At the DFT (PBEsol) level, Fe<sub>4</sub>Ra<sub>2</sub>AsP<sub>3</sub> (Amm2) shows an average volume per atom of 18.4 A^3/atom.
According to r²SCAN with hybrid band edges, the Al<sub>0.7</sub>Y<sub>0.3</sub>O<sub>1.5</sub>/SiGe interface (remark: a learned potential made the glass; this method failed its lab check) has a conduction band offset (insulator minus the semiconductor) of 2.114 eV and a valence band offset (barrier for holes from the semiconductor into the insulator) of 3.586 eV.
According to r2SCAN meta-GGA, MnPt6Al (P4/mmm) has an orbital-resolved DOS at E<sub>F</sub> for Mn 3d (eV⁻¹ per Mn atom) of 0.26, an orbital-resolved DOS at E<sub>F</sub> for Pt 5d (eV⁻¹ per Pt atom) of 0.84 and an orbital-resolved DOS at E<sub>F</sub> for Al 3p (eV⁻¹ per Al atom) of 0.12.
At the r²SCAN + SOC level, CuLuBaSe<sub>3</sub> (Cmcm) shows a split-off energy Δ<sub>so</sub> of 0.23 eV, a SOC-induced valence-band spin splitting of 0.00 meV, a linear spin-splitting coefficient for holes of 0.00 eV Å, a CB spin splitting of 0.00 meV and a conduction-band spin-splitting constant α of 0.00 eV Å.
At the r²SCAN+rVV10 level, GaSr<sub>2</sub>GeAs (P2<sub>1</sub>/m) shows a K<sub>0</sub> of 38 GPa.
At the r2SCAN meta-GGA level, NbScO<sub>4</sub> (Pnc2) shows a ΔE(VB1–VB2) of 0.01 eV.
According to r²SCAN+rVV10, Pnnm PtGe2(010) on P21/m MoTe2(001) has a work of separation per unit area of 0.62 J/m2, a shortest film–substrate distance of 2.68 angstrom and a contact potential of -0.06 eV.
At the r²SCAN with HSE06 band edges level, N<sub>O</sub> in TiSiO<sub>4</sub> (F-43m) (at the chemical potential limit most favorable to the defect) shows a midgap formation energy of 2.67 eV.
According to r2SCAN meta-GGA, Ga<sub>3</sub>Ir<sub>2</sub>Rh (P4/mmm) (remark: metallic, and in good metals electrons carry most of the heat) has a Pugh's ratio B/G of 3.10, a longitudinal wave speed c<sub>L</sub> of 4.88 km/s, a shear wave velocity of 2.32 km/s, an average sound velocity of 2.61 km/s, a Debye temp. of 324 K and a minimum lattice contribution to the thermal conductivity of 0.92 W m⁻¹ K⁻¹.
According to r²SCAN+rVV10, C<sub>6</sub>H<sub>24</sub>Br<sub>2</sub>N<sub>4</sub>O<sub>2</sub> (P2<sub>1</sub>/c) has an average volume per atom of 8.6 A^3/atom.
At the PBEsol+SOC level, MgFeSn (P4/nmm) (spins parallel) shows a net magnetization of 0.73 μB per atom.
According to r2SCAN meta-GGA, GaCu<sub>2</sub>LaCa<sub>2</sub>O<sub>7</sub> (Ima2) has a distance to the convex hull of 47 meV per atom, a cohesive energy per atom of 5.31 eV/atom and a mass per unit volume of 5.29 g/cm³.
According to r²SCAN+U, a (111)-oriented surface of CrSc<sub>2</sub>F<sub>8</sub> (C2/m) (F-terminated, with F and F beneath) has a Δz of surface F (positive away from the slab center) of -0.23 angstrom.
According to r²SCAN+rVV10 with HSE06 band edges, Cmcm Ta<sub>3</sub>N<sub>5</sub>(001) covered by P4<sub>2</sub>/mnm SnO<sub>2</sub>(100) has a ΔE<sub>v</sub> (film relative to the substrate) of -2.94 eV and a ΔE<sub>c</sub> (film relative to the substrate) of -2.32 eV.
At the r2SCAN meta-GGA level, MgCa<sub>3</sub> (P4/mmm) shows a single-crystal elastic constant C11 of 34.5 GPa, a single-crystal elastic constant C12 of 10.1 GPa, a single-crystal elastic constant C13 of 19.4 GPa, a single-crystal elastic constant C33 of 24.3 GPa, a single-crystal elastic constant C44 of 21.2 GPa and a single-crystal elastic constant C66 of 15.4 GPa.
According to r2SCAN meta-GGA, ZnRu<sub>2</sub>Ta (P4/mmm) has a DOS at the Fermi level (SOC included) of 0.51 per eV per atom and a cohesive energy with SOC of 5.71 eV/atom.
At the r²SCAN + SOC level, Bi<sub>5</sub>LaO<sub>9</sub> (Cm) shows an intrinsic carrier concentration at 900 K of 2e+16 cm⁻³.
At the HSE06 hybrid DFT level, Y2Co2RhGe (C2/m) shows a calculated electronic band gap of 0.00 eV.
According to r2SCAN meta-GGA, a (110)-oriented surface of Al<sub>5</sub>Ni<sub>4</sub>Rh (P4/mmm) (film 8.2 angstroms in thickness) has a work function Φ of 4.83 eV.
According to PBEsol+D3(BJ), InLaOSe<sub>2</sub> (P4/nmm) has an average volume per atom of 21.9 A^3/atom.
At the r2SCAN meta-GGA level, Rb4PbO4 (P-1) shows a single-crystal elastic constant C11 of 55.2 GPa, a single-crystal elastic constant C12 of 23.0 GPa, a single-crystal elastic constant C13 of 23.3 GPa, a single-crystal elastic constant C22 of 49.9 GPa, a single-crystal elastic constant C23 of 27.3 GPa and a single-crystal elastic constant C33 of 42.4 GPa.
At the r2SCAN meta-GGA level, SrBa<sub>4</sub>Sb<sub>3</sub>O<sub>12</sub> (Im-3m) (remark: metallic, and in good metals electrons carry most of the heat) shows a Pugh's ratio B/G of 1.74, a longitudinal wave speed c<sub>L</sub> of 5.90 km/s, a shear wave velocity of 3.37 km/s, an average sound velocity of 3.74 km/s, a Debye temp. of 448 K and a minimum lattice contribution to the thermal conductivity of 1.1 W m⁻¹ K⁻¹.
According to r2SCAN meta-GGA, Ti5InGa2 (I4/mcm) has a maximum local spin magnetic moment μ<sub>spin</sub> within a sphere of 0.77 Bohr magnetons, a mean spin splitting ⟨ΔE<sub>s</sub>⟩ of the filled bands (topmost 1 eV) of 0.054 eV, a mean spin-splitting energy over the first 1 eV of the unoccupied bands of 0.079 eV, a largest transport spin polarization of 16 % and an energy by which the best altermagnetic configuration is favored over the best non-altermagnetic one of 5.2 meV per magnetic atom.
According to r2SCAN meta-GGA, SnAuBaGe<sub>2</sub> (I4mm) has an enthalpy of formation of -0.49 eV/atom.
According to SevenNet-0 (machine-learned potential), CsRbV2N4 (F-43m) has an average volume per atom of 18.2 A^3/atom.
At the r²SCAN with HSE06 band edges level, O<sub>i</sub> in MgP<sub>2</sub>O<sub>6</sub> (C2/c) (at the chemical potential limit most favorable to the defect) shows a midgap formation energy of 2.27 eV.
According to r2SCAN meta-GGA, NbO<sub>5</sub>As (P4/n) has a mean force-constant self-term for Nb of 557 N/m, a mean force-constant self-term for As of 776 N/m and a mean force-constant self-term for O of 283 N/m.
According to r2SCAN meta-GGA, La2ZnO2 (I4/mmm) has a net magnetization of 0.00 μB per atom.
At the r²SCAN with HSE06 band edges level, Li on Ca's site in rock-salt CaS (Fm-3m) (remark: further charges may be stable) shows a (-/0) level relative to the valence band maximum of 0.47 eV and a (-/0) level's depth below the conduction band minimum of 2.95 eV.
According to r2SCAN meta-GGA, Ta<sub>2</sub>La<sub>5</sub>O<sub>12</sub> (C2/m) has a mean force-constant self-term for La of 195 N/m, a mean force-constant self-term for Ta of 421 N/m and a mean force-constant self-term for O of 156 N/m.
According to mTASK, a (10-10)-oriented surface of Zn<sub>3</sub>Ir<sub>2</sub>Ti<sub>3</sub> (P-62m) (film 18.1 angstroms in thickness) has an electronic DOS in a window of about ±0.2 eV centered on the Fermi energy of 0.592 states/eV per atom.
At the r2SCAN meta-GGA level, Ni<sub>7</sub>Hf<sub>3</sub> (P-1) shows a single-crystal elastic constant C24 of -19.0 GPa, a single-crystal elastic constant C25 of 12.1 GPa, a single-crystal elastic constant C26 of 17.8 GPa, a single-crystal elastic constant C34 of 18.2 GPa, a single-crystal elastic constant C35 of -5.1 GPa and a single-crystal elastic constant C36 of -3.0 GPa.